{"formula": "SrCu9Al4", "sg": "I4/mcm", "xc": "r²SCAN", "3d orbital population per Cu atom (occupied states)": 9.7, "mean energy of the filled copper 3d states measured from the Fermi level [eV]": -3.29, "3p orbital population per Al atom (occupied states)": 2.8, "mean energy of the filled aluminum 3p states measured from the Fermi level [eV]": -3.24}
{"formula": "Y2Rh4Ga3Al", "sg": "P-4m2", "xc": "r²SCAN", "Bader partial charge averaged over Y sites [e]": 1.82, "Bader partial charge averaged over Rh sites [e]": -1.45, "Bader partial charge averaged over Ga sites [e]": 0.17, "Bader partial charge averaged over Al sites [e]": 1.66}
{"formula": "Ti4CuGa5", "sg": "P4/m", "xc": "r²SCAN", "ρ × λ (worst axis) [×10⁻¹⁶ Ω m²]": 17.6}
{"formula": "Cu2Ge3", "sg": "P63/mmc", "xc": "r²SCAN", "cell volume per atom [Å³/atom]": 16.2}
{"formula": "CsYHgF6", "sg": "P312", "case": "[0001] axis strained uniaxially by +2%", "xc": "TM", "σ (uniaxial, tension positive) [GPa]": 0.199}
{"formula": "CaMoN2", "sg": "P63/mmc", "xc": "PBEsol+U", "wavenumber of the lowest-lying optical phonon at the Brillouin zone centre (negative if imaginary) [cm^-1]": 117.5}
{"formula": "Cu2CdGeTeS3", "sg": "Cm", "case": "T = 300 K", "xc": "r²SCAN", "third-order force as a percentage of the second-order force for classical thermal displacements": 22, "% of heat-carrying phonon scattering from 4ph processes": 16, "percentage contribution of tunneling to thermal conductivity": 3}
{"formula": "Tl2Mn2AsS6", "sg": "C2/m", "xc": "r²SCAN", "density of states at the Fermi level with spin-orbit coupling [per eV per atom]": 0.40}